[MS2] spinel CuRh2S4: total spin moment = 0.00 μB/formula unit
[GGA-PBEsol] HfWCoSi2 [I-4m2] (remark: another spin order may be lower): total spin moment = 0.96 μB/formula unit
[r²SCAN] MnCoAl2 [P4/mmm] (remark: the magnetic order is undecided): total spin moment = 2.55 μB/formula unit
[r²SCAN+rVV10] BaZrPt2 [Pmmn, orthorhombic]: total spin moment = 0.00 μB/formula unit
[r²SCAN] barite-type strontium fluoroberyllate: total spin moment = 0.00 μB/formula unit
[PBEsol+SOC] Ag2CoNiAl4 [P4mm, tetragonal]: total spin moment = 0.49 μB/formula unit
[r²SCAN] Ca3Mg2Ni2As4 [P-3m1, trigonal]: total spin moment = 0.69 μB/formula unit
[r²SCAN+rVV10] RbTaOF4 [C2/m, monoclinic]: total spin moment = 0.00 μB/formula unit
[r²SCAN] Lu3HgC [Pm-3m, cubic]: total spin moment = 0.69 μB/formula unit
[r²SCAN] NaAl2H7 [Imma, orthorhombic]: total spin moment = 0.00 μB/formula unit
[GGA-PBEsol] LiCoSn4 [I4/mcm, tetragonal]: total spin moment = 0.00 μB/formula unit
[vdW-DF-cx] FePS3 [C2/m]: total spin moment = 0.00 μB/formula unit
[r²SCAN] Ti4TaC4 [C2/m, monoclinic]: total spin moment = 0.00 μB/formula unit
[GGA-PBE] HfNiSi [Pnma, orthorhombic]: total spin moment = 0.00 μB/formula unit
[r²SCAN] TiAuGa [R3m, rhombohedral]: total spin moment = 0.00 μB/formula unit
[r²SCAN] CaTi2N3 [Immm, orthorhombic]: total spin moment = 0.00 μB/formula unit
[r²SCAN+rVV10] Hf2Sn [P63/mmc, hexagonal]: total spin moment = 0.00 μB/formula unit
[r²SCAN+rVV10] TmZrPtAgSn2 [R3m, rhombohedral] (remark: 4f moments left out): total spin moment = 0.00 μB/formula unit
[r²SCAN] ScNiP [Pnma, orthorhombic]: total spin moment = 0.00 μB/formula unit
[RPBE] mullite-type BiMn2O5 (remark: in its own antiferromagnetic order): total spin moment = 0.00 μB/formula unit
[r²SCAN] Ag2CrO4 [Pnma]: total spin moment = 0.00 μB/formula unit
[r²SCAN] LuThNH3 [P3m1, trigonal]: total spin moment = 0.00 μB/formula unit
[r²SCAN] Eu3Au2 [R-3, rhombohedral]: total spin moment = 22.2 μB/formula unit
[r²SCAN] SrRuF6 [P-1, triclinic]: total spin moment = 2.0 μB/formula unit
[r²SCAN] Ta2WCu [P4/nmm, tetragonal]: total spin moment = 0.00 μB/formula unit
[HSE] TiTaFeCo [F-43m, cubic] (remark: doubtful; another spin order may be lower): total spin moment = 1.82 μB/formula unit
[r²SCAN+U] Fe2O3 [Pmn21]: total spin moment = 0.00 μB/formula unit
[GGA-PBEsol] VSnSe4 [P-3m1] (remark: another spin order may be lower): total spin moment = 1.14 μB/formula unit
[r²SCAN+rVV10] Bi14O20(SO4) [Cm, monoclinic]: total spin moment = 0.00 μB/formula unit
[GGA-PBE] Ca2AlF7 [Cc]: total spin moment = 0.00 μB/formula unit
[r²SCAN] NiCu6Sn [Pmmn, orthorhombic]: total spin moment = 0.00 μB/formula unit
[HSE06+D3(BJ)] Ta2ReS4Se2 [P3m1, trigonal] (remark: another spin order may be lower): total spin moment = 2.31 μB/formula unit